Computed values

With r2SCAN, we obtain for Hf3NbTi2N6 (space group C2/m) an average distance from the Nb site to its 6 nearest neighbors of 2.254 Å.